Simulation summary

With DFT (r2SCAN), we obtain for Sn5Ge7 (space group C2) a cell volume V of 599.8 Å³ and a number of atoms in the cell of 24.
Calculations on Mg$_3$ScAg$_4$ intermetallic (space group Im$\bar{3}$m) with PET-MAD-S 1.6 (machine-learned potential) yield a volume of the unit cell (Z = 2) of 298.6 Å³.
Calculations on Re$_5$Ag$_3$ intermetallic (space group Cmm2) with PET-MAD-S 1.6 (machine-learned potential) yield a unit cell volume of 251.1 Å³ and a number of formula units Z of 2.
With optB88-vdW, we obtain for Na$_2$Pt intermetallic (space group P6$_3$/mmc) a volume of the unit cell (6 atoms) of 125.9 Å³.